Simulation summary

At the r2SCAN+rVV10 shifted to the HSE06 gap level, ZrSnBr6 [C2/m] shows a refractive index at 589 nm (along b) of 2.20, a refractive index at 589 nm (at 33° from c) of 2.50 and a refractive index at 589 nm (at 50° from a) of 2.79.